Computed values

InAu8Ag4 in Pmm2 by DFT-r2SCAN => nearest neighbours (Au–In) 2.72 Å, nearest neighbours (Au–Au) 2.84 Å, nearest neighbours (Ag–Au) 2.88 Å, nearest neighbours (Ag–Ag) 2.90 Å
ordered Mg0.5Zn0.5Se in R3m by r2SCAN+rVV10 => nearest neighbours (Zn–Se) 2.44 Å, nearest neighbours (Mg–Se) 2.53 Å